crystal  space group  system  theory  remark  result  experiment
Mg3HfZr2Ir3Al3  Imm2  -  DFT (LDA)  doubtful: it includes the strain energy of another functional's geometry  formation energy -0.65 eV/atom  -
Ag3Sn2Si3P6  No. 217  hydrogen interstitial defect (H_i), under the most favorable growth conditions for the defect  r2SCAN with HSE06 band edges  further charges may be stable  formation energy with Fermi level in mid gap 1.55 eV  -
NiRh2S4  No. 141  substitutional cobalt on the nickel site (Co_Ni), 1 out of 4  MS-PBEl  doubtful: it includes the strain energy of another functional's geometry  substitution energy 0.32 eV  -
Cu12Au3Zn  P4/mmm  -  DFT (r2SCAN)  -  colour CIELAB (L*) 85; colour CIELAB (a*) 2; colour CIELAB (b*) 10; colour CIELAB (C*) 11  -
corundum-type Mg4Ta2O9  -  -  G₀W₀@r2SCAN  -  theoretical band gap by G0W0 6.95 eV  -
Rb3Tl3CaBr8  No. 166  -  r2SCAN+rVV10  -  field gradient Vzz (Ca) 0.097 ×10²¹ V/m²; field gradient's asymmetry (Ca) 0.00; quadrupole coupling size (Ca) 0.095 MHz; highest NQR line (Ca) 0.020 MHz  -
RhAuIn2  No. 123  -  DFT (r2SCAN)  -  interband ε2 (3 eV) 8.9; interband ε2 (5 eV) 9.1  -
HfZr7  Immm  -  DFT-PBEsol  -  density of states within about 0.2 eV of the Fermi level 1.079 states/eV per atom  -
BaAlSn  No. 62  -  DFT (r2SCAN)  -  states at Fermi level with spin-orbit coupling 0.25 per eV per atom  -
FeB-type MnB  Pnma  -  DFT (r2SCAN)  -  thermal expansion at 300 K (a) 8.7 ppm/K; thermal expansion at 300 K (b) 5.1 ppm/K; thermal expansion at 300 K (c) 7.4 ppm/K  -
PbSnSe2  -  neutral lead antisite on the selenium site (Pb_Se) (next to 3 Pb) in a sheet, supercell of 36 atoms  r2SCAN+rVV10  -  height between the outermost atoms 6.012 Å; mean outward shift of the defect site's first shell of neighbours 0.163 Å; largest shift of a host atom 0.410 Å  -
Zn2SnSiO6  No. 146  -  DFT-PBEsol  -  volume 10.1 Å³/atom  -
raspite (lead tungsten oxide)  No. 14  -  DFT (r2SCAN)  -  formation energy -2.08 eV/atom  PbWO4 (I41/a): formation enthalpy = -1121 kJ/mol (298 K)
Y2Rh9B6  No. 191  -  DFT (r2SCAN)  -  bulk modulus 220 GPa  -
ammonium carbamodithioate  No. 29  -  r2SCAN+rVV10 shifted to the HSE06 gap  -  onset of direct absorption at 1 per μm 4.01 eV; theoretical onset above band gap 0.30 eV; onset of direct absorption at 10 per μm 4.28 eV; direct absorption at 589 nm 0.00 per μm; efficiency of an ideal solar cell 0.5 μm thick by direct absorption 0.1 %  -
IrPS  No. 198  -  DFT-PBEsol  -  volume 14.9 Å³/atom  -